Computed values

| Crystal | Space group | System | Theory | Remark | Result |
|---|---|---|---|---|---|
| hexagonal Y₃Mg₃Ir₂Al | P-62m | - | r2SCAN | - | EFG tensor eigenvalue V_zz for Y 5.39 ×10²¹ V/m²; η_Q(Y) 0.81; EFG tensor eigenvalue V_zz for Mg 0.56 ×10²¹ V/m²; η_Q(Mg) 1; unsigned quadrupole coupling constant (QCC) of Mg 2.70 MHz; Mg NQR frequency ν_NQR (highest line) 0.714 MHz |
| tetragonal Y₂Ni₃IrP₄ | P-4m2 | - | r2SCAN | - | P 3p orbital occupancy per atom 3.7; normalized first moment of the occupied P 3p projected density of states about E_F -5.27 eV |
| Ni12AlGe3 | P4/mmm | - | r2SCAN | - | average Ni Bader charge -0.23 e; average Al Bader charge 2.05 e; average Ge Bader charge 0.22 e |
| cubic Na₂AuCl | Fm-3m | - | HSEsol | - | calculated direct band gap 1.998 eV; elastic modulus C11 59.57 GPa; elastic modulus C12 8.00 GPa; elastic modulus C44 0.15 GPa |
| triclinic Sr₆MgTe₈O₂₂ | P1 | - | r2SCAN | - | nearest-neighbour Te–O distance 1.84 Å; nearest-neighbour Mg–O distance 1.99 Å; nearest-neighbour Sr–O distance 2.42 Å |
| CsVBr6 | C2/m | - | r2SCAN | - | softest optical mode frequency at q = 0 (negative if unstable) 27.32 1/cm |
| inverse Heusler Fe₂NiGa | - | - | HSE06 | without LO-TO splitting | top zone-centre optical mode 255 1/cm |
| trigonal BaZrAs₂O₈ | P-3 | Ti at the As position, 1/6 substitution | PBEsol | - | total spin magnetic moment of the cell 1 Bohr magnetons; maximum atom-resolved spin moment 0.329 Bohr magnetons |
| orthorhombic CoNi₁₄Pd | Amm2 | - | r2SCAN | - | Drude plasma frequency 5.80 eV; square root of the mean-square Fermi velocity 3.50 ×10⁵ m/s; electrical resistivity times electron MFP 7.60 ×10⁻¹⁶ Ω m²; minimum plasma frequency 5.46 eV; largest intraband plasma frequency 6.01 eV; ρλ along the most favorable axis 6.98 ×10⁻¹⁶ Ω m² |
| monoclinic Y₄RhSe₂S | P2/m | - | r2SCAN | - | S 3p orbital occupancy per atom 4.7; normalized first moment of the occupied S 3p projected density of states about E_F -5.15 eV |
| trigonal MoAs₂Te₂ | P3m1 | - | HSE06 with spin-orbit coupling where it matters, averaged at 300 K, over all directions | - | ⟨m_h*⟩ (HSE06) 1.56 m_e |
| NaPuF5 | P-1 | - | r2SCAN | - | DOS effective mass m_d* of the conduction band 12 m_e; conduction-band effective DOS at room temperature 1.1e+21 per cm³; CB1–CB2 separation within the CBM spin channel 0.10 eV; energy of the opposite-spin conduction band minimum above the CBM 0.92 eV; hole effective mass m_h* 12 m_e; m*_DOS,h 5.9 m_e |
| BaAl2O4 | P6322 | +2.4% uniaxial strain along [0001] | PBEsol | - | average electron effective mass 0.43 m_e |
| Cr2FeAl | Pmmm | +2.4% biaxial strain in the (001) plane | PBEsol | doubtful | density of states N(E) averaged over approximately E_F ± 0.2 eV 0.869 states/eV per atom; average Fermi velocity 2.270 10⁵ m/s; spin polarisation of the electronic states near the Fermi level -69.51 %; maximum atom-resolved spin moment 1.454 Bohr magnetons; elastic strain energy 14.92 meV/atom; mean biaxial stress (tension positive) 8.230 GPa |
| tetragonal zinc metastannate (ZnSnO₃) | P4/mbm | - | HSE06+BSE | - | median of the energy distribution of optical transitions 7.077 eV |
| monoclinic K₂AcSbTe₄ | P2/m | - | DSH | - | calculated bandgap energy 1.85 eV |
| Sr2Mg2PdPtSi4 | C222 | - | rVV10 | - | V/N 20.1 Å³ per atom |
| tetragonal Zr₈Rh | I4/mmm | - | r2SCAN | - | Drude plasma frequency 4.15 eV; square root of the mean-square Fermi velocity 3.22 ×10⁵ m/s; electrical resistivity times electron MFP 9.84 ×10⁻¹⁶ Ω m²; minimum plasma frequency 3.09 eV; largest intraband plasma frequency 5.70 eV; ρλ along the most favorable axis 5.41 ×10⁻¹⁶ Ω m² |
| tetragonal Rb₂In₂PbSn | P4mm | shear strain of +5.4% between the [001] and [110] directions | r2SCAN+rVV10 | doubtful | density of states N(E) averaged over approximately E_F ± 0.2 eV 0.173 states/eV per atom |
| orthorhombic ordered Sc₀.₆In₀.₂Al₀.₂N | Imm2 | - | r2SCAN | - | a-axis length 3.145 Å; lattice parameter b 4.493 Å; lattice parameter c 15.66 Å; crystallographic density D_x 5.204 g/cm^3; mean nearest-neighbour distance 2.170 Å |
| tetragonal Zr₄NiGa | I422 | - | r2SCAN | - | absorption cross section per unit volume of a small sphere in water from 400 to 700 nm 16 μm²/μm³; absorption cross section per unit volume of a small sphere in water from 700 to 1350 nm 4.4 μm²/μm³ |
| Ba2Ge3 | Cmcm | - | r2SCAN | - | ΔH_f -0.61 eV atom⁻¹ |
| tetragonal YV₂Ir₂ | I4/mmm | - | r2SCAN | - | real dielectric function ε_1(633 nm) 3.5; ε″(633 nm) 22 |
| MgIn2Te2Se2 | P-3m1 | (0001) surface | HSE06, as a correction to r2SCAN+rVV10 | - | surface HSE06 ionization potential 5.73 eV; EA (HSE06, most stable surface) 3.63 eV |
| tetragonal ordered Rh₂ZnSn₀.₅Ge₀.₅ | P4/mmm | - | r2SCAN | - | reflectivity for light of wavelength 450 nm 48 %; reflectivity for light of wavelength 550 nm 46 %; reflectivity for light of wavelength 633 nm 49 %; reflectivity for light of wavelength 650 nm 50 % |
| La3BiNSe | P21/m | - | r2SCAN+rVV10 | - | bare Drude plasma energy 2.05 eV; minimum Drude plasma frequency over polarization directions 1.75 eV; lowest plasmon energy 11.76 eV; opaque-surface solar absorptance α_sol 70 %; T_lum (film thickness 10 nm) 50 %; energy width ΔE of the hyperbolic window 0.00 eV |
| orthorhombic SrCoSn₂ | Cmcm | - | r2SCAN | - | nearest-neighbour Co–Sn distance 2.57 Å; nearest-neighbour Sr–Sn distance 3.47 Å |
| monoclinic Na₂ScMoO₄ | P2/m | - | HSE06 | - | calculated smallest direct gap 3.36 eV |
| wurtz-stannite AgCd₂GaS₄ | - | Eu at the Cd position, growth conditions giving the lowest defect formation energy | r2SCAN with HSE06 band edges | - | ΔH_f (E_F = E_VBM + E_g/2) 0.94 eV |
| tetragonal Li₅TlO₄ | P4₂/nmc | Cl at the O position, Wyckoff position 8g (0.25, 0.64, 0.02), chemical potential limit giving the lowest defect formation energy | r2SCAN with HSE06 band edges | further charges may be stable | defect formation energy at the valence band maximum (q = +1) -1.07 eV |
| orthorhombic PS₂F | Pnna | - | r2SCAN+rVV10 | - | mean force-constant self-term for P 430 N/m; mean force-constant self-term for S 185 N/m; mean force-constant self-term for F 189 N/m |
| pyrochlore yttrium dititanate | - | electron carriers | r2SCAN with spin–orbit coupling | - | thermopower at room temperature for a doping level of 1e+18 cm⁻³ -563 μV K⁻¹; thermopower at room temperature for a doping level of 1e+19 cm⁻³ -366 μV K⁻¹; thermopower at room temperature for a doping level of 1e+20 cm⁻³ -188 μV K⁻¹; thermopower at room temperature for a doping level of 1e+21 cm⁻³ -100 μV K⁻¹ |